Computed values

Sr3Sc4O9 in R3 by a calculation of effective masses (r2SCAN on HSE06's structure, without spin-orbit coupling) → smallest principal value of the conduction-band effective mass tensor 1.97 m₀, electron effective mass in the heaviest direction 2.28 m₀, electron DOS mass 2.35 m₀, energy separation to the next conduction band at the CBM 0.59 eV, minimum interband spacing to the next-higher band over near-edge electron states 0.51 eV, energy separation between the CBM and the opposite-spin conduction band edge 0.00 eV
Ag2ZnSiS2TeSe in Cm by rev-vdW-DF2 (remark: doubtful: it includes the strain energy of another functional's geometry) → formation energy -0.3 eV/atom
BaSr2Zn3O6 in C2 by SevenNet-l3i5 (machine-learned potential) → aggregate shear-wave velocity VS 2.450 km s⁻¹, Debye temperature derived from elastic moduli 322.4 K
Hf5MnSn2 in I4/mcm by r2SCAN meta-GGA → unsigned on-site spin magnetic moment (Mn, w/ SOC) 2.44 μ_B, spin contribution to the total magnetic moment with SOC 0.54 μB per formula unit
CaAl6 in P4/nbm by r2SCAN meta-GGA → volume-normalized absorption cross section of a small nanosphere in water (400–700 nm) 7.2 μm²/μm³, volume-normalized absorption cross section of a small nanosphere in water (700–1350 nm) 3.2 μm²/μm³
Pd5S2 in C2/c by r2SCAN meta-GGA (remark: metallic, and in good metals electrons carry most of the heat) → Pugh's ratio B/G 5.15, longitudinal sound velocity vL 4.24 km s⁻¹, transverse speed of sound 1.67 km s⁻¹, Debye velocity 1.89 km s⁻¹, ΘD 227 K, κph,min 0.69 W/(m·K)
SrBOF3 in P2_1/c, for T = 300 K by r2SCAN meta-GGA → 50% thermal conductivity accumulation frequency 95 cm^-1, 90% thermal conductivity accumulation frequency 535 cm^-1
TaWO6 in Fm-3m by r2SCAN meta-GGA → number of 5d electrons per tantalum atom in filled states 2.2, occupied Ta 5d band center relative to the Fermi level -3.77 eV, number of 5d electrons per tungsten atom in filled states 3.0, occupied W 5d band center relative to the Fermi level -4.41 eV, number of 2p electrons per oxygen atom in filled states 4.8, occupied O 2p band center relative to the Fermi level -2.54 eV
R3m MoS2(0001) on P41212 SiO2(101) by r2SCAN+rVV10 → work of separation 0.418 J/m², minimum distance across the interface d_min 1.61 angstrom, dipole potential step across the interface -1.88 eV
LaMnAl4 in Pmma by r2SCAN meta-GGA → atomic volume 19 A^3/atom
NiAgAl2 in R3m by EAM (force field) (remark: without LO-TO splitting) → highest phonon wavenumber at q = 0 (without LO–TO splitting) 287 cm^-1
SmCH in C2/m by r2SCAN meta-GGA → samarium 5d density of states at the Fermi energy per eV per samarium atom 0.42, carbon 2p density of states at the Fermi energy per eV per carbon atom 0.18, hydrogen 1s density of states at the Fermi energy per eV per hydrogen atom 0.012
Ta4W3Ru in C2/m by BLYP (remark: doubtful: it includes the strain energy of another functional's geometry) → formation energy -0.2 eV/atom
Fm-3m Pt(111) on F-43m InP(111)B by r2SCAN+rVV10 → minimum distance across the interface d_min 2.30 angstrom, dipole potential step across the interface 0.76 eV
Pt8Al2Sb in C2/m by r2SCAN meta-GGA → minimum Pt–Al interatomic distance 2.55 angstrom, minimum Pt–Sb interatomic distance 2.59 angstrom
C6H8AgBrN2 in P2_1/c by r2SCAN+rVV10 shifted to the HSE06 gap → refractive index for 589 nm light polarised parallel to the b-axis 1.74, refractive index at 589 nm in a direction 28° from the a axis 1.88, n (λ = 589 nm, E at 17° to c) 1.93
La2NiCoO6 in P21/c by r2SCAN+U → bulk modulus K 166 GPa
Sr6Se5S in C2/m by r2SCAN+rVV10 → minimum Sr–S interatomic distance 3.05 angstrom, minimum Sr–Se interatomic distance 3.10 angstrom
CaNiRhGe2 in I-4m2 by r2SCAN meta-GGA → ε′(633 nm) -2.1, ε2 at 633 nm 11
HgCd2Sn2Te5 in Imm2, in the HgPb2Sn2Te5 lattice by r2SCAN meta-GGA → mean density of states in a window of roughly ±0.2 eV centred on EF 0.272 states/eV per atom
FrAg2CuSe2 in C2/m, lead dopant on a silver site, 1 in every 8 substituted by r2SCAN meta-GGA → calculated widest band gap in the vicinity of the Fermi level 0.524 eV, calculated energy separation between the highest filled and lowest empty states 0.250 eV
scheelite-type HfSiO4 in I4_1/a, for T = 600 K by r2SCAN meta-GGA → lattice thermal conductivity along the a axis within a single 100 nm grain 5.9 W/(m·K), grain-interior phonon thermal conductivity parallel to b at 100 nm grain size 5.9 W/(m·K), single-grain lattice thermal conductivity κl (c axis, 100 nm grain) 4.2 W/(m·K)
Li2CaSiO4 in I-42m by r2SCAN+U, scaled to measurement → Mn²⁺ luminescence energy from r2SCAN+U 2.25 eV
ScSI in Pmmn, geometry optimized at the r²SCAN+rVV10 level by HSE06 hybrid DFT → calculated band gap 2.6 eV